Calculated properties

Ba3CaBi2O9 in P-3m1 | r²SCAN | conventional cell volume 237.4 Å³ | number of atoms in the cell 15
ZrTi2O3 in P-6 | r²SCAN | conventional cell volume 67.44 Å³ | number of atoms in the cell 6
YAu2AgGa2 in P-3m1 | GGA-PBEsol | conventional cell volume 110.6 Å³ | number of formula units Z 1
Hf4ZrTiN4 in Pm | GGA-PBE | conventional cell volume 135.8 Å³ | number of formula units Z 1